Computed values

GGA-PBE run on Fe3GaN (Pm-3m) (remark: doubtful) finished: unit cell volume = 51.44 Å³, number of formula units Z = 1, volume per atom = 10.29 Å³
r2SCAN+rVV10 run on AlSbO4 (I-4) finished: unit cell volume = 220.3 Å³, number of atoms in the cell = 12
r2SCAN+D3(BJ)-ATM run on Bi2SO6 (Ccce) finished: unit cell volume = 475.3 Å³, number of atoms in the cell = 36, volume per atom = 13.20 Å³
rev-vdW-DF2 run on xenon (Fm-3m) finished: unit cell volume (4 atoms) = 239.3 Å³
r²SCAN run on SmCuSn (P63/mmc) finished: unit cell volume = 137.1 Å³, number of formula units Z = 2
r²SCAN run on CSi7 (Cm) finished: unit cell volume (Z = 2) = 277.4 Å³, volume per atom = 17.34 Å³
r²SCAN run on cubic PZO finished: unit cell volume (Z = 1) = 72.07 Å³
GGA-PBEsol run on AgSn2Sb3 (Cm) finished: unit cell volume (24 atoms) = 802.0 Å³, volume per atom = 33.42 Å³
PET-OMat-S (machine-learned potential) run on NaZrS2 (R3m) finished: unit cell volume (hexagonal axes, 12 atoms) = 243.5 Å³
mBEEF run on Rb2MgHgF6 (Fm-3m) finished: unit cell volume (40 atoms) = 645.6 Å³, volume per atom = 16.14 Å³
MACE-MPA-0 (machine-learned potential) run on YZnIn2 (C2/m) finished: unit cell volume = 184.6 Å³, number of atoms in the cell = 8
r2SCAN+D3(BJ) run on Sb2Ga2Al3As7 (R3m) finished: unit cell volume (hexagonal axes, 42 atoms) = 1064 Å³
r2SCAN+rVV10 run on YAu3P2 (Cm) finished: unit cell volume (Z = 24) = 3033 Å³
AM05 run on Ti3Co3GeSi2 (P-62m) finished: unit cell volume (9 atoms) = 115.3 Å³
LDA run on rock-salt tin monoselenide finished: unit cell volume (8 atoms) = 205.3 Å³
r²SCAN run on Zr4C2SSe (P-6m2) finished: unit cell volume (8 atoms) = 128.0 Å³, volume per atom = 16.00 Å³
B1WC run on quartz-type germania finished: unit cell volume (Z = 3) = 122.7 Å³
r2SCAN+rVV10 run on Ba4InSb3O12 (I4_1/amd) finished: unit cell volume = 1172 Å³, number of formula units Z = 4
PET-OMat-S (machine-learned potential) run on CsRbMg2SbP (P-3m1) finished: unit cell volume = 436.0 Å³, number of formula units Z = 2
r²SCAN run on LiAl3Si6 (Cmmm) finished: unit cell volume (Z = 4) = 705.2 Å³
PET-MAD-S 1.6 (machine-learned potential) run on SnSi7 (P-4m2) finished: unit cell volume = 174.2 Å³, number of atoms in the cell = 8
CAM-B3LYP run on AlBAs2 (R3m) finished: unit cell volume (hexagonal axes) = 216.9 Å³, number of atoms in the cell = 12
LDA run on AgAlGeS4 (I-4) finished: unit cell volume (Z = 2) = 293.6 Å³
SevenNet-l3i5 (machine-learned potential) run on Mn3Co4Pb (P4/mmm) (remark: doubtful: it relaxed to a cell whose proportions differ from the given one's by over 8%) finished: unit cell volume (8 atoms) = 106.4 Å³